In3Pt12V in P4/mmm, #123 by r2SCAN → magnitude of ms(V) with SOC 1.27 Bohr magnetons, total spin magnetic moment with spin-orbit coupling 0.86 μB per formula unit
Zn5Au2Mn in I4/mmm, #139 by r2SCAN → magnitude of ms(Mn) with SOC 3.56 Bohr magnetons
Am6UO12 in R-3, #148 by r2SCAN → magnitude of ms(U) with SOC 0.88 Bohr magnetons, magnitude of ms(Am) with SOC 5.05 Bohr magnetons, total spin magnetic moment with spin-orbit coupling 34.94 μB per formula unit
LaFr2F6 in P-62m, #189 by r2SCAN → magnitude of ms(F) with SOC 0.14 Bohr magnetons, total spin magnetic moment with spin-orbit coupling 0.97 μB per formula unit